| Formula | Symmetry | Functional | Remark | Result |
|---|---|---|---|---|
| CoPt₂Pd | P4/mmm | r2SCAN-L | - | conventional cell volume (Z = 1) 57.93 Å³ |
| Sn₆SSe₂Te₃ | C2/m | GGA-PBEsol | - | conventional cell volume 674.3 Å³; number of atoms in the cell 24; volume per atom 28.10 Å³ |
| CdZnSeTe | Pmm2 | r²SCAN | - | conventional cell volume 113.9 Å³; number of formula units Z 1 |
| BaIr2P2 | P4/nmm | r²SCAN | - | conventional cell volume 200.2 Å³; number of formula units Z 2 |
| cubic K₃Sb | - | GGA-PBEsol | doubtful | conventional cell volume 580.1 Å³; number of atoms in the cell 16 |
| Ru2NiAl3 | P4/mmm | r2SCAN+rVV10 | - | conventional cell volume 76.43 Å³; number of atoms in the cell 6 |
| Hf2Sn3S10 | C2/m | r2SCAN+D3(BJ) | - | conventional cell volume 685.7 Å³; number of atoms in the cell 30 |
| MgCdZn₂O₄ | P3m1 | MACE-MPA-0 (machine-learned potential) | - | conventional cell volume 107.2 Å³; number of atoms in the cell 8 |
| Gd4Cu2O | I4/mmm | r²SCAN | - | conventional cell volume 310.5 Å³; number of atoms in the cell 14 |
| ThCu₂Sn₂ | P4/nmm | r2SCAN+rVV10 | - | conventional cell volume 205.1 Å³; number of atoms in the cell 10; volume per atom 20.51 Å³ |
| YCuGa₅ | P4/mmm | GGA-PBEsol | - | conventional cell volume (Z = 1) 122.5 Å³ |
| La₂TbTiO₆ | Pmn2₁ | r2SCAN+U | - | conventional cell volume 1121 Å³; number of formula units Z 8 |
| CsAlO₂ | Immm | r²SCAN | - | conventional cell volume (Z = 4) 328.3 Å³ |
| In₄N₃As | P3m1 | HSEsol+SOC | - | conventional cell volume 141.2 Å³; number of formula units Z 1 |
| NiAl2 | Immm | GGA-PBEsol | - | conventional cell volume (Z = 2) 79.23 Å³ |
| Ta₄MoS₁₀ | Cm | r2SCAN+rVV10 | - | conventional cell volume 577.5 Å³; number of formula units Z 2 |